DFT results

Hf2TiFe (Imm2) was studied in r²SCAN, where its states at the Fermi level equals 0.71 per eV per atom.

Pt₂PdY₃ (Cmmm) was studied in r²SCAN, where its states at the Fermi level equals 0.53 per eV per atom.

ordered Hf₁.₅Zr₀.₅Mn (P4/mmm) was studied in r²SCAN, where its states at the Fermi level equals 0.82 per eV per atom.

Within r²SCAN, IrTl₂K₂O₆ (C2/m) is found to have a states at the Fermi level of 0.25 per eV per atom.

Rh₃ScGe₂ (P6₃/mmc) was studied in r²SCAN, where its states at the Fermi level equals 0.32 per eV per atom.

Within r2SCAN+U, IrCrO₄ (P2/c) is found to have a states at the Fermi level of 0.33 per eV per atom.

Within r²SCAN, AgRaF₆ (R-3m) is found to have a states at the Fermi level of 0.54 per eV per atom.

Y4IrTe2S (P2/m) was studied in r2SCAN+rVV10, where its states at the Fermi level equals 0.57 per eV per atom.

Within r²SCAN, Ta5VSb2 (P-4m2) is found to have a states at the Fermi level of 0.33 per eV per atom.

ordered Zr₁.₅Ti₀.₅Sb (Immm) was studied in r²SCAN, where its states at the Fermi level equals 0.35 per eV per atom.

GaRh₂CaP (I4mm) was studied in r²SCAN, where its states at the Fermi level equals 0.27 per eV per atom.

Within r²SCAN, Zn₃TaTi₂ (P4/mmm) is found to have a states at the Fermi level of 0.46 per eV per atom.

Sn₃PdIr₂Sc₃ (P-62m) was studied in r²SCAN, where its states at the Fermi level equals 0.18 per eV per atom.

Zn₅Pt₄Ba₂ (Fmmm) was studied in r²SCAN, where its states at the Fermi level equals 0.26 per eV per atom.

Within r²SCAN, Mo₂Ta (P-3m1) is found to have a states at the Fermi level of 0.47 per eV per atom.

Within r²SCAN, C15 Ir₂Th is found to have a states at the Fermi level of 1.04 per eV per atom.

Within r²SCAN, LaAgAu2 (Pmmn) is found to have a states at the Fermi level of 0.42 per eV per atom.

Within r2SCAN+U, IrCuBi₂O₈ (Cmmm) is found to have a states at the Fermi level of 0.18 per eV per atom.

Zr₆P₂S (C2/m) was studied in r²SCAN, where its states at the Fermi level equals 0.71 per eV per atom.

AlZn₂CuY₄ (R-3m) was studied in r²SCAN, where its states at the Fermi level equals 0.71 per eV per atom.

Within r2SCAN+rVV10, ZrTe2 (C2/m) is found to have a states at the Fermi level of 0.28 per eV per atom.

Within r²SCAN, SrPt3Zn2 (P6/mmm) is found to have a states at the Fermi level of 0.33 per eV per atom.

Within r²SCAN, Au₂Pd₉Mo (P4/mmm) is found to have a states at the Fermi level of 0.94 per eV per atom.

Within r2SCAN+U, Cu3ZnCr4O12 (Im-3) is found to have a states at the Fermi level of 0.49 per eV per atom.